r²SCAN+rVV10 predicts that CuSnTe₃Y (Cmcm, No. 63) has a unit cell volume (24 atoms) of 674.9 Å³.
LDA predicts that ZrW2TiSi4 (Pmm2) has a unit cell volume (8 atoms) of 121.4 Å³.
LDA predicts that AsCdP (I2₁2₁2₁, No. 24) has a unit cell volume (Z = 4) of 268.7 Å³.
GGA-PBEsol gives LiLuNiPb (F-43m) a unit cell volume of 270.5 Å³, a number of formula units Z of 4 and a volume per atom of 16.91 Å³.
WC predicts that Mg₅S₄Se (Cm, No. 8) has a unit cell volume of 476.2 Å³, a number of formula units Z of 2 and a volume per atom of 23.81 Å³.
PET-MAD-S 1.6 (machine-learned potential) predicts that hexagonal diamond Si has a unit cell volume (4 atoms) of 80.84 Å³ and a volume per atom of 20.21 Å³.
r²SCAN+D3(BJ) predicts that OSe₃Sr₄ (R3̄m, No. 166) has a unit cell volume (hexagonal axes) of 636.1 Å³ and a number of formula units Z of 3.
r²SCAN gives HfN₂Zr (P4/mmm, No. 123) a unit cell volume of 47.09 Å³, a number of formula units Z of 1 and a volume per atom of 11.77 Å³.
GGA-PBEsol gives cubic perovskite MoO₃Pb a unit cell volume of 62.79 Å³ and a number of atoms in the cell of 5.
GGA-PBE predicts that GeSi3 (P-4m2) has a unit cell volume (4 atoms) of 85.09 Å³ and a volume per atom of 21.27 Å³.
BLYP predicts that KTP-type O₅PTiTl has a unit cell volume (Z = 8) of 950.4 Å³.
PET-MAD-S 1.6 (machine-learned potential) gives rock-salt NTi (Fm3̄m, No. 225) a unit cell volume (8 atoms) of 76.31 Å³.
MACE-MPA-0 (machine-learned potential) gives BrCaCsI₃Tl (Imm2, No. 44) a unit cell volume of 656.3 Å³ and a number of formula units Z of 2.
rev-vdW-DF2 gives YbCl2 (Pbca) a unit cell volume (Z = 8) of 585.8 Å³.
PET-OMat-S (machine-learned potential) predicts that Au₂CdCo₄Li (Pmmm, No. 47) has a unit cell volume of 115.3 Å³ and a number of atoms in the cell of 8.
r²SCAN predicts that Zr2MoSi6 (C222) has a unit cell volume of 277.2 Å³ and a number of atoms in the cell of 18.
r²SCAN predicts that HfNb₃O₈ (R3̄m, No. 166) has a unit cell volume (hexagonal axes) of 373.0 Å³ and a number of formula units Z of 3.
r²SCAN-L predicts that CoMoSi (Pnma, No. 62) has a unit cell volume of 150.0 Å³ and a number of atoms in the cell of 12.
r²SCAN+D4 predicts that AsSeBr (P63mc) has a unit cell volume (Z = 2) of 155.9 Å³ and a volume per atom of 25.99 Å³.
SevenNet-0 (machine-learned potential) gives F₆MgPb₂ (I4/mmm, No. 139) a unit cell volume (18 atoms) of 256.0 Å³.
PET-OMAD-S (machine-learned potential) gives Ge₂IrPd (Pmn2₁, No. 31) a unit cell volume (8 atoms) of 124.1 Å³.
PET-OMat-S (machine-learned potential) predicts that Co₄Ge₂Si₂Ta₃ (Immm, No. 71) has a unit cell volume (22 atoms) of 296.3 Å³ and a volume per atom of 13.47 Å³.
MACE-MPA-0 (machine-learned potential) predicts that CuInSnTe₄ (I4̄, No. 82) has a unit cell volume (Z = 2) of 474.0 Å³.
GGA-PBEsol gives AgAl₃Na₂O₆ (C2/m, No. 12) a unit cell volume of 237.2 Å³ and a number of formula units Z of 2.